Calculated properties

formula; symmetry; functional; result
RhLaCa2Sr; P4/mmm; HISS; volume of the conventional unit cell (Z = 1) 188.8 Å³
LaBaLiTeO6; F-43m; PBE; conventional cell volume (40 atoms) 524.8 Å³
MgZrO3; Imma; PBEsol; "unit cell volume (Z = 4) 235.2 Å³; volume per atom 11.76 Å³"
BeMgSi2As4; I-4; r2SCAN; cell volume (16 atoms) 338.5 Å³